Li₄CrSbO₆ in No. 5 was studied in r2SCAN+U, where its Cr-projected spin moment magnitude from a calculation with spin-orbit coupling equals 2.44 Bohr magnetons.
Y₃FeGa₃Sn₂ in No. 189 was studied in r2SCAN, where its Fe-projected spin moment magnitude from a calculation with spin-orbit coupling equals 2.19 Bohr magnetons.
Within r2SCAN, Li₆OsO₆ in No. 148 is found to have an Os-projected spin moment magnitude from a calculation with spin-orbit coupling of 0.84 Bohr magnetons.
EuOsRhB₂ in No. 22 was studied in r2SCAN, where its Eu-projected spin moment magnitude from a calculation with spin-orbit coupling equals 6.59 Bohr magnetons and its total spin magnetic moment with spin-orbit coupling equals 6.65 μB per formula unit.
Within r2SCAN+U, Cs₂Pu₂F₇ in No. 65 is found to have a Pu-projected spin moment magnitude from a calculation with spin-orbit coupling of 4.66 Bohr magnetons and a total spin magnetic moment with spin-orbit coupling of 10.71 μB per formula unit.
Within r2SCAN+U, double perovskite Sr₂FeSbO₆ in No. 14 is found to have a Fe-projected spin moment magnitude from a calculation with spin-orbit coupling of 4.01 Bohr magnetons.
Within r2SCAN+U, Rb₃K₃PuI₈ in No. 166 is found to have a Pu-projected spin moment magnitude from a calculation with spin-orbit coupling of 5.55 Bohr magnetons and a total spin magnetic moment with spin-orbit coupling of 5.87 μB per formula unit.
Sc₄FeTe in No. 15 was studied in r2SCAN, where its Sc-projected spin moment magnitude from a calculation with spin-orbit coupling equals 0.30 Bohr magnetons and its Fe-projected spin moment magnitude from a calculation with spin-orbit coupling equals 1.85 Bohr magnetons.
Within r2SCAN, UCrB₄ in No. 55 is found to have a U-projected spin moment magnitude from a calculation with spin-orbit coupling of 0.98 Bohr magnetons and a Cr-projected spin moment magnitude from a calculation with spin-orbit coupling of 1.36 Bohr magnetons.
Within r2SCAN, LaV2Ir2 in I4/mmm is found to have a V-projected spin moment magnitude from a calculation with spin-orbit coupling of 0.81 Bohr magnetons.
Within r2SCAN+U, double perovskite Ca₂CoReO₆ is found to have a Co-projected spin moment magnitude from a calculation with spin-orbit coupling of 2.57 Bohr magnetons, a Re-projected spin moment magnitude from a calculation with spin-orbit coupling of 0.38 Bohr magnetons and a total spin magnetic moment with spin-orbit coupling of 2.04 μB per formula unit.
cubic Laves phase EuIr₂ was studied in r2SCAN, where its Eu-projected spin moment magnitude from a calculation with spin-orbit coupling equals 6.63 Bohr magnetons, its Ir-projected spin moment magnitude from a calculation with spin-orbit coupling equals 0.32 Bohr magnetons and its total spin magnetic moment with spin-orbit coupling equals 6.22 μB per formula unit.
RuPtIn₂ in No. 123 was studied in r2SCAN, where its Ru-projected spin moment magnitude from a calculation with spin-orbit coupling equals 0.22 Bohr magnetons and its total spin magnetic moment with spin-orbit coupling equals 0.19 μB per formula unit.
K₂Li₂PaS₄ in No. 12 was studied in r2SCAN, where its Pa-projected spin moment magnitude from a calculation with spin-orbit coupling equals 0.85 Bohr magnetons.
Within r2SCAN+U, FeSc₂NpO₈ in No. 65 is found to have a Fe-projected spin moment magnitude from a calculation with spin-orbit coupling of 3.95 Bohr magnetons.
Within r2SCAN, Fe6NiPt in Cmmm is found to have a Ni-projected spin moment magnitude from a calculation with spin-orbit coupling of 0.99 Bohr magnetons, a Pt-projected spin moment magnitude from a calculation with spin-orbit coupling of 0.55 Bohr magnetons and a total spin magnetic moment with spin-orbit coupling of 18.67 μB per formula unit.
Within r2SCAN, Hf₁₀FeSnSb₄ in No. 97 is found to have a Fe-projected spin moment magnitude from a calculation with spin-orbit coupling of 2.58 Bohr magnetons.
Within r2SCAN, ScTiAu₄ in No. 123 is found to have a Ti-projected spin moment magnitude from a calculation with spin-orbit coupling of 0.45 Bohr magnetons.
FeSbO₂At in No. 11 was studied in r2SCAN+rVV10, where its Fe-projected spin moment magnitude from a calculation with spin-orbit coupling equals 3.23 Bohr magnetons.
KPu₂F₆ in No. 139 was studied in r2SCAN+U, where its Pu-projected spin moment magnitude from a calculation with spin-orbit coupling equals 4.67 Bohr magnetons and its total spin magnetic moment with spin-orbit coupling equals 10.73 μB per formula unit.
Ra₂ScNpO₆ in No. 225 was studied in r2SCAN+U, where its Np-projected spin moment magnitude from a calculation with spin-orbit coupling equals 1.71 Bohr magnetons.
FrAmO₂(NO₃)₃ in No. 167 was studied in r2SCAN, where its Am-projected spin moment magnitude from a calculation with spin-orbit coupling equals 2.47 Bohr magnetons and its total spin magnetic moment with spin-orbit coupling equals 2.90 μB per formula unit.
La3Pa2UN6 in C2/m was studied in r2SCAN, where its U-projected spin moment magnitude from a calculation with spin-orbit coupling equals 1.02 Bohr magnetons.
Within r2SCAN, UPtSn in No. 189 is found to have a U-projected spin moment magnitude from a calculation with spin-orbit coupling of 2.33 Bohr magnetons.
Rb2NiAuO4 in Cm was studied in r2SCAN+U, where its Ni-projected spin moment magnitude from a calculation with spin-orbit coupling equals 0.83 Bohr magnetons.
Within r2SCAN, Ca3Mn2Cu2Sb4 in P-3m1 is found to have a Mn-projected spin moment magnitude from a calculation with spin-orbit coupling of 4.21 Bohr magnetons.
AgCr₄SnSe₈ in No. 216 was studied in r2SCAN, where its Cr-projected spin moment magnitude from a calculation with spin-orbit coupling equals 2.98 Bohr magnetons and its total spin magnetic moment with spin-orbit coupling equals 12.03 μB per formula unit.
Within r2SCAN, Ba₂ZnIrO₆ in No. 225 is found to have an Ir-projected spin moment magnitude from a calculation with spin-orbit coupling of 1.05 Bohr magnetons and an O-projected spin moment magnitude from a calculation with spin-orbit coupling of 0.17 Bohr magnetons.
Within r2SCAN+rVV10, C₁₀H₁₈Cl₄N₄O₂W in No. 15 is found to have a W-projected spin moment magnitude from a calculation with spin-orbit coupling of 0.92 Bohr magnetons.
Within r2SCAN, Eu₂AlSbO₇ in No. 74 is found to have a Eu-projected spin moment magnitude from a calculation with spin-orbit coupling of 5.92 Bohr magnetons and a total spin magnetic moment with spin-orbit coupling of 11.95 μB per formula unit.
Within r2SCAN+U, RbLiNpCl₆ in No. 163 is found to have a Np-projected spin moment magnitude from a calculation with spin-orbit coupling of 2.73 Bohr magnetons and a total spin magnetic moment with spin-orbit coupling of 2.87 μB per formula unit.
Within r2SCAN, K₂Na₃OsO₆ in No. 12 is found to have an Os-projected spin moment magnitude from a calculation with spin-orbit coupling of 0.36 Bohr magnetons.